DFT results

| formula | space group | functional | result |
|---|---|---|---|
| chalcopyrite CdSiP2 | - | r2SCAN | cell volume V 339.4 Å³; number of atoms in the cell 16 |
| tetragonal AgO2 | #136 | r2SCAN | cell volume V 69.42 Å³; number of atoms in the cell 6 |
| GdScO3 | Pmm2 | PBE | cell volume V 72.47 Å³; number of atoms in the cell 5 |
| TiTa3 | Fm-3m | r2SCAN | cell volume V 285.8 Å³; number of formula units Z 4; volume per atom 17.86 Å³ |